Simulation summary

Q: What does DFT-r2SCAN give for Cr2Co in Fd-3m?
A: The lowest q = 0 optical phonon frequency ν_opt (minus sign if imaginary) is 145.6 cm⁻¹.

Task: estimate the SOGGA11 result for Ag3PS4 in P-43m (+1.5% biaxial strain in the (111) plane, other dimensions held).
Answer: lowest q = 0 optical phonon frequency ν_opt (minus sign if imaginary) 18.79 cm⁻¹

Task: estimate the r²SCAN+rVV10 result for C16H11FeNO5S2 in P-1.
Answer: distance between the nearest hydrogen and carbon atoms 1.08 Å, distance between the nearest carbon and oxygen atoms 1.14 Å, distance between the nearest nitrogen and carbon atoms 1.33 Å, C–C nearest-neighbor distance 1.36 Å, distance between the nearest carbon and sulfur atoms 1.74 Å and distance between the nearest iron and carbon atoms 1.77 Å

Task: estimate the DFT-r2SCAN result for a-Ta0.65Ni0.35 (remark: a learned potential made the glass).
Answer: harmonic heat capacity at 100 K 0.126 J/(g K), harmonic heat capacity at 150 K 0.151 J/(g K), harmonic heat capacity at 200 K 0.163 J/(g K), harmonic heat capacity at 250 K 0.169 J/(g K), harmonic heat capacity at 300 K 0.172 J/(g K) and harmonic heat capacity at 400 K 0.176 J/(g K)

Task: estimate the DFT-r2SCAN result for Nb5Ge3B in P63/mcm.
Answer: average volume per atom 15.4 Å3/atom

Q: What does PBE0 give for CsGeSbI6 in P312 (at 4 GPa)?
A: The lowest q = 0 optical phonon frequency ν_opt (minus sign if imaginary) is -30.01 cm⁻¹.

Task: estimate the HSE06+BSE result for the potassium cobalt oxide KCoO2 in P63/mmc.
Answer: first bright exciton energy EX 3.675 eV

Q: What does DFT-r2SCAN give for intermetallic Pt2CdZn in P4/mmm?
A: The ρλ along the worst axis is 12.8 ×10⁻¹⁶ Ω m².

Task: estimate the r²SCAN+rVV10 result for the lanthanum bismuth telluride La6BiTe5 in C2/m.
Answer: g(EF) 0.62 per eV per atom

Q: What does MACE-MPA-0 (machine-learned potential) give for BaAl2TiO6 in R3 (R3 order with 33% unlike pairs)?
A: The average volume per atom is 14.5 Å3/atom.

Task: estimate the DFT-r2SCAN result for a neutral ruthenium monovacancy (V_{Ru}) in RuSiP3O11 in R-3c (Ru-rich).
Answer: energy of formation 3.87 eV

Q: What does r²SCAN+U give for the titanium ruthenium oxide Ti2RuO5 in Cc?
A: The volumetric mass density is 5.46 g cm⁻³ and the formation energy ΔEcp relative to the most competing phases is 113 meV/atom.

Task: estimate the DFT-r2SCAN result for KZn2(BO3)Br2 in R32.
Answer: lattice thermal conductivity along the a axis at 300 K from the Boltzmann transport equation with r2SCAN 1.30 W m-1 K-1, lattice thermal conductivity along the b axis at 300 K (BTE, r2SCAN) 1.30 W m-1 K-1, c-axis κ_lat at 300 K from first-principles Boltzmann transport (r²SCAN) 0.68 W m-1 K-1, phonon MFP at 50% of cumulative κL at 300 K from the Boltzmann transport equation with r2SCAN 6.9 nm, average LTC at 300 K excluding isotope scattering, from r2SCAN Boltzmann transport calculations 1.10 W m-1 K-1 and r2SCAN BTE 4ph share of heat-carrying phonon scattering at T = 300 K 39.0 %

Task: estimate the r²SCAN+U result for the barium iron scandium oxide Ba3Fe2ScO8 in P2/c.
Answer: average Bader volume per Ba atom 23.6 Å³, average Bader volume per Fe atom 9.4 Å³, average Bader volume per Sc atom 8.3 Å³ and average Bader volume per O atom 15.2 Å³

Q: What does r²SCAN+rVV10 with HSE06 band edges give for a tin substitutional on antimony (Sn_{Sb}) in tetradymite-type Sb2Te2Se in R-3m (in the growth that favours it most)?
A: The formation energy at the VBM for charge state 0 is 0.11 eV and the formation energy at the VBM for charge state -1 is 0.11 eV.

Task: estimate the DFT-PBEsol result for the potassium rubidium beryllium antimonide K3RbBeSb2 in R3m.
Answer: lowest q = 0 optical phonon frequency ν_opt (minus sign if imaginary) 28.59 cm⁻¹

Task: estimate the revPBE+D3 result for the iron germanide Fe2Ge3 in P-4c2.
Answer: magnetization M 0.00 Bohr magnetons per atom

Q: What does r²SCAN+SOC give for intermetallic TaFePt6 in P4/mmm?
A: The orbital contribution to the Fe magnetic moment with spins oriented along the c axis is 0.027 μB and the iron orbital moment m_orb for S ∥ a is 0.058 μB.

Q: What does DFT-r2SCAN give for the (210) surface plane of barite (BaSO4)?
A: The surface energy σ is 0.40 J/m^2.

Task: estimate the DFT-PBEsol result for SbScF6 in R-3.
Answer: bulk elastic modulus 8 GPa

Q: What does DFT-HSE06 give for PtSnMoS6 in P3m1 (remark: doubtful: it includes the strain energy of another functional's geometry)?
A: The E_form is -0.39 eV atom⁻¹.

Q: What does DFT-PBEsol give for the zirconium niobium oxide Zr3NbO8 in P-43m?
A: The lowest q = 0 optical phonon frequency ν_opt (minus sign if imaginary) is -94.74 cm⁻¹.

Q: What does DFT-PBEsol give for intermetallic Fe3PtNi2 in Cmmm (+2.4% shear strain between [001] and [100])?
A: The magnetization M is 1.60 Bohr magnetons per atom.

Task: estimate the DFT-r2SCAN result for NiAuF in Cmc21.
Answer: EFG tensor eigenvalue Vzz for Ni 5.48 ×10²¹ V/m², Ni quadrupolar asymmetry parameter ηQ 0.13, absolute value of the nuclear quadrupole coupling constant of nickel 21.5 MHz, Ni NQR frequency ν_NQR (highest line) 10.8 MHz, EFG tensor eigenvalue Vzz for F 9.70 ×10²¹ V/m² and F quadrupolar asymmetry parameter ηQ 0.93

Task: estimate the DFT-r2SCAN result for intermetallic NiPd2Cu in R-3m.
Answer: E_form -0.01 eV atom⁻¹

Q: What does DFT-r2SCAN give for Sr2RhPdN in P4/mmm?
A: The bulk elastic modulus is 75 GPa.

Q: What does DFT-r2SCAN give for the (01-12) surface of PrMg2Ni9 in R-3m?
A: The surface energy σ is 1.89 J/m^2.

Task: estimate the DFT-r2SCAN result for intermetallic ZrTi5Nb2 in Fmm2.
Answer: maximum spin moment within an atomic sphere 0.90 μB

Q: What does DFT-r2SCAN give for SrCaMgPAs in Cmc21?
A: The hole conductivity effective mass (directional harmonic mean) is 0.524 m_0.

Task: estimate the DFT-HSE06 result for the (010) surface plane of intermetallic TiMo in Pmmn (6.7 Å film).
Answer: electron work function 4.63 eV

Task: estimate the DFT-r2SCAN result for In3AlGa2N3Sb3 in P31m.
Answer: E_form -0.02 eV atom⁻¹

Task: estimate the DFT-r2SCAN result for the cesium fluoride CsF3 in R-3m.
Answer: hole effective mass in the ab plane 8.8 m_0 and mh* along c 14 m_0